Simulation summary

[r²SCAN] tetragonal CuPSiZr (P4/nmm): vibrational entropy (50 K) = 4.8 J/(mol K), vibrational entropy (100 K) = 24.8 J/(mol K), vibrational entropy (200 K) = 68.4 J/(mol K), vibrational entropy (298 K) = 102.0 J/(mol K), vibrational entropy (600 K) = 167.6 J/(mol K), vibrational entropy (1000 K) = 217.6 J/(mol K)